DFT results

| formula | space group | case | theory | remark | result | measured |
|---|---|---|---|---|---|---|
| In2Se2S | Cm | - | PBEsol+D3(BJ) | - | directionally averaged hole effective mass (harmonic mean) 0.728 m_e | - |
| Li4BrCl3 | Amm2 | - | r²SCAN | doubtful | directionally averaged hole effective mass (harmonic mean) 1.549 m_e | - |
| KIn2F7 | Cmmm | - | r²SCAN | doubtful | directionally averaged hole effective mass (harmonic mean) 4.449 m_e | - |
| C6H16B2Cl4N2 | P-1 | +3% biaxial strain in the (001) plane | rVV10 | doubtful | directionally averaged hole effective mass (harmonic mean) 4.157 m_e | - |
| GaSCl | Amm2 | +0.75% biaxial strain in the (001) plane | r²SCAN+D4 | - | directionally averaged hole effective mass (harmonic mean) 1.719 m_e; elastic strain energy 0.497 meV per atom; mean in-plane normal stress in the tension-positive convention 0.578 GPa | - |
| Mg4Zn2Te3S3 | P1 | - | r²SCAN+D3(BJ)-ATM | - | directionally averaged hole effective mass (harmonic mean) 0.611 m_e | - |
| CS2 | P42/mnm | 0.5 GPa | r²SCAN | doubtful | directionally averaged hole effective mass (harmonic mean) 1.017 m_e | - |
| SbCl5 | P63/mmc | - | rev-vdW-DF2 | doubtful | directionally averaged hole effective mass (harmonic mean) 3.835 m_e | - |
| PbZn2O3 | Immm | - | mBJ | doubtful | directionally averaged hole effective mass (harmonic mean) 1.103 m_e | - |
| BeZn4S4Se | Imm2 | - | PBEsol | - | directionally averaged hole effective mass (harmonic mean) 0.408 m_e; shear modulus (VRH average) 36.83 GPa; Hill-averaged Young's modulus 95.63 GPa; polycrystalline Poisson's ratio ν (Hill average) 0.298; longitudinal wave velocity of the polycrystalline aggregate 5.500 km/s | - |
| beta-WO3 | Pbcn | 4 GPa | r²SCAN+SOC | doubtful: the result may have an error that comes from the set-up or the analysis | directionally averaged hole effective mass (harmonic mean) 1.805 m_e | - |
| GaN | P42/mnm | - | r²SCAN+rVV10 | - | directionally averaged hole effective mass (harmonic mean) 0.889 m_e | GaN (P63mc): hole mass = 0.6 m_e (density-of-states) |
| C24H22N2O4 | P-1 | at 1.5 GPa | TM | doubtful | directionally averaged hole effective mass (harmonic mean) 1.995 m_e | - |
| Cu2Ga2SeTe3 | C2 | - | r²SCAN | - | directionally averaged hole effective mass (harmonic mean) 0.191 m_e | - |
| ordered BeS0.5Se0.5 | I-42d | (100) in-plane biaxial strain of -1% | PBEsol | - | directionally averaged hole effective mass (harmonic mean) 0.424 m_e; elastic strain energy 1.746 meV per atom; mean in-plane normal stress in the tension-positive convention -1.622 GPa | - |
| Ba2PbWO6 | C2/m | - | optB88-vdW | doubtful | directionally averaged hole effective mass (harmonic mean) 0.461 m_e | - |